| compound | space group | system | method | remark | electronic specific heat coefficient [mJ/(mol K²)] |
|---|---|---|---|---|---|
| YFeGe2 | R-3m | - | PBEsol+DMFT | not the ground state | 13.260 |
| RhPtZnCd | Pmmm | - | PBEsol+DMFT | - | 2.552 |
| Ni2B | I4/mcm | -2.4% uniaxial strain along [001] | PBEsol+DMFT | - | 5.868 |
| Pt3Ni5 | R-3m | at 2.5 GPa | PBEsol+DMFT | - | 102.00 |
| Ga2Cu4AgLiS8 | Amm2, orthorhombic | - | PBEsol+DMFT | doubtful: the k-mesh, or the interpolation on it, may be too coarse | 23.12 |
| Cu2Ni3Y | P6/mmm, hexagonal | - | PBEsol+DMFT | - | 13.704 |
| Zr2WNbS8 | P3m1, trigonal | - | PBEsol+DMFT | - | 8.06 |
| PbCoRhTi | R3m, rhombohedral | with the lattice vectors of TiRhCoSn | PBEsol+DMFT | - | 30.676 |